According to SevenNet-0+D3(BJ) (machine-learned potential), an ultrathin sheet of PbMnBr4 (P2/m, monoclinic) (3 layers thick) has a cleavage energy of 0.20 J m⁻².

According to r²SCAN+D3(BJ), a sheet of AsP5 (Cm) (2 layers) has a cleavage energy of 0.44 J m⁻².

According to PET-OMat-S+D3(BJ) (machine-learned potential), an ultrathin sheet of AlTe (C2/m, monoclinic) (2 layers thick) has a cleavage energy of 0.27 J m⁻².

At the HSE06+D3 level, an ultrathin sheet of Sr2SnI6 (C2/m, monoclinic) (2 layers thick) shows a cleavage energy of 0.11 J m⁻².

According to rVV10, an ultrathin sheet of 1T-NbTe2 (thickness 1 layer) has a cleavage energy of 0.50 J m⁻².

According to r²SCAN+rVV10, an ultrathin sheet of PtSe2 (R-3m, rhombohedral) (2 layers thick) has a cleavage energy of 0.38 J m⁻².

According to PET-OMat-S+D3(BJ) (machine-learned potential), an ultrathin sheet of Bi3Sb3S2Te7 (P1, triclinic) (2 layers thick) (remark: doubtful) has a cleavage energy of 0.39 J m⁻².

At the BEEF-vdW level, an ultrathin sheet of ZrBrCl (R3m, rhombohedral) (4 layers thick) shows a cleavage energy of 0.23 J m⁻².

According to LDA, an ultrathin sheet of SiTe (Cmc21, orthorhombic) (2 layers thick) has a cleavage energy of 0.27 J m⁻².

According to r²SCAN+D3(BJ), a sheet of TaS2H (R3m) (2 layers) has a cleavage energy of 0.43 J m⁻².

At the r²SCAN+D3(BJ) level, an ultrathin sheet of HfZrSnS6 (R3, rhombohedral) (2 layers thick) shows a cleavage energy of 0.32 J m⁻².

According to rVV10, an ultrathin sheet of Sn2HfSiO6 (R3, rhombohedral) (3 layers thick) has a cleavage energy of 0.36 J m⁻².